At the r2SCAN+rVV10 level, Cd2Sn2Sb3P [C2, No. 5] shows a bulk modulus of 49 GPa.
According to r2SCAN, Ba2Ag6ZnGa [R-3m, No. 166] has a resistivity times mean free path along worst axis of 23.6 ×10⁻¹⁶ Ω m².
According to r2SCAN + spin-orbit coupling, VCrFeGe [F-43m, No. 216] has an orbital moments (spins along a, V) of -0.008 μB, an orbital moments (spins along a, Cr) of 0.007 μB and an orbital moments (spins along a, Fe) of 0.022 μB.
According to r2SCAN+rVV10 shifted to the HSE06 gap, CsZn2PuBr8 [R-3, No. 148] has an onset of direct absorption at 1 per μm of 4.01 eV, a theoretical onset above band gap of 0.82 eV, an onset of direct absorption at 10 per μm of 5.75 eV, a direct absorption at 589 nm of 0.00 per μm and an efficiency of an ideal solar cell 0.5 μm thick by direct absorption of 0.4 %.
According to r2SCAN, NbVMo2 [P4/mmm, No. 123] has a nearest neighbours (V–Mo) of 2.69 Å and a nearest neighbours (Nb–Mo) of 2.76 Å.
At the r2SCAN + spin-orbit coupling level, Cs2KGaF6 [Fm-3m] shows a valence spin splitting of 0.00 meV, a valence spin splitting coefficient α of 0.00 eV Å, a conduction spin splitting of 0.00 meV and a conduction spin splitting coefficient α of 0.00 eV Å.
According to r2SCAN-L, PdCu2Ga [P4/mmm, No. 123] has an energy of formation of -0.26 eV per atom.
According to r2SCAN with HSE06 band edges, La on Sr's site in BaSr2MgSi2O8 [P-3m1] (remark: further charges may be stable) has a unpaired electrons (charge +1) of 0.00 and a unpaired electrons (charge 0) of 1.
At the r2SCAN+U level, NaMnBrCl2 [Cmcm, No. 63] shows an energy of formation of -1.68 eV per atom.
According to r2SCAN+U, KFe2Mo2O10H3 [C2/m] has a nearest neighbours (O–H) of 0.97 Å, a nearest neighbours (Mo–O) of 1.73 Å, a nearest neighbours (Fe–O) of 2.06 Å and a nearest neighbours (K–O) of 2.69 Å.
At the r2SCAN+rVV10 shifted to the HSE06 gap level, C8H4O4Sn [C2, No. 5] shows a refractive index at 589 nm (along b) of 1.87, a refractive index at 589 nm (at 12° from c) of 1.91 and a refractive index at 589 nm (at 17° from a) of 2.12.
At the HSE06 level, ScV2O6 [Cm, No. 8] shows a theoretical least direct gap of 2.15 eV, a density of 3.29 g/cm³ and an energy above competing phases of 27 meV/atom.